Compound	Symmetry	Theory	Volume of the conventional unit cell [Å³]	Number of atoms in the cell
Ca2GaAl	Cmcm	MS-B86bl	412.2	16